Simulation summary

DFT-r2SCAN run on Rb₂TiBr₄I₂(010) (C2/m), slab thickness = 15.0 Å finished: γ_surf = 0.09 J/m^2
r2SCAN+U run on Ba2LaFeO6 (Fm-3m) finished: upper limit of the phonon spectrum = 679 cm⁻¹, average phonon wavenumber = 275 cm⁻¹, Debye temperature from the mean lattice vibrational frequency = 527 K, width of the largest phonon bandgap = 79 cm⁻¹, energy of zero-point lattice vibrations = 51.1 meV atom⁻¹, constant-volume specific heat capacity at 298 K = 0.370 J/(g K)